Compound, Symmetry, Theory, Result
Sr₂TiO₄, #55, DFT (r2SCAN), magnetic moment per formula unit 0.00 μB
TiNi₄Cd, #216, DFT (r2SCAN), net magnetic moment per formula unit 0.00 μB